Calculated properties

Calculations on trigonal BaNbSbO$_{6}$ in P$\bar{3}$1c with DFT (r2SCAN) yield a phonon contribution to the Helmholtz free energy (T = 50 K) of 65 meV per atom, a phonon contribution to the Helmholtz free energy (T = 100 K) of 63 meV per atom, a phonon contribution to the Helmholtz free energy (T = 200 K) of 51 meV per atom, a phonon contribution to the Helmholtz free energy (T = 298 K) of 32 meV per atom, a phonon contribution to the Helmholtz free energy (T = 600 K) of -61 meV per atom and a phonon contribution to the Helmholtz free energy (T = 1000 K) of -241 meV per atom.

Calculations on LiNbO3-type zinc metagermanate in R3c with DFT (r2SCAN) yield a bandgap pressure coefficient α$_{P}$ of 51.2 meV/GPa, a calculated band-gap deformation potential dE_g/d ln V of -11.4 eV, a calculated dE_g^dir/d ln V of -11.4 eV and a K of 223 GPa.